First-principles data

Formula & Space group & Theory & Result \\
\hline
triclinic Bi₅As₁₁O₂₃ & P1 & r2SCAN meta-GGA & unit-cell volume (39 atoms) 637.7 Å³ \\
orthorhombic CaSr₃K₂Rb₂P₄ & Fmm2 & MACE-MPA-0+D3(BJ) (machine-learned potential) & cell volume 1601 Å³; number of formula units Z 4 \\
GaB5N3P3 & P3m1 & DFT-LDA & unit cell volume 128.4 Å³; number of formula units Z 1 \\
Hg2Ga2Se3Te & R3m & rVV10 & unit cell volume (hexagonal axes) 731.2 Å³; number of formula units Z 3 \\
orthorhombic Mo₃Nb₂W & Cmmm & HSE06 hybrid DFT & conventional cell volume 194.0 Å³; number of formula units Z 2; volume per atom 16.16 Å³ \\
rhombohedral Rh₈MnY₃ & R3m & r2SCAN meta-GGA & unit cell volume (hexagonal axes, Z = 3) 614.5 Å³ \\
ZrIn2Ga & I4/mmm & GGA-PBEsol & volume of the conventional unit cell 160.8 Å³; number of formula units Z 2 \\
HfZr3Mo2Si4 & Amm2 & PET-MAD-S 1.6 (machine-learned potential) & conventional cell volume (20 atoms) 338.3 Å³; volume per atom 16.92 Å³ \\